First-principles data

Task: estimate the r2SCAN + SOC result for electrons in GeNb2O6 in C2/c.
Answer: Seebeck coefficient at 300 K (doping 1e+18 per cm³) -671 μV/K, Seebeck coefficient at 300 K (doping 1e+19 per cm³) -473 μV/K, Seebeck coefficient at 300 K (doping 1e+20 per cm³) -278 μV/K and Seebeck coefficient at 300 K (doping 1e+21 per cm³) -106 μV/K

Q: What does HSE06 + SOC give for electron carriers in erniggliite (Tl2SnAs2S6)?
A: The Seebeck coefficient at 300 K (doping 1e+18 per cm³) is -363 μV/K, the Seebeck coefficient at 300 K (doping 1e+19 per cm³) is -177 μV/K and the Seebeck coefficient at 300 K (doping 1e+20 per cm³) is -52 μV/K.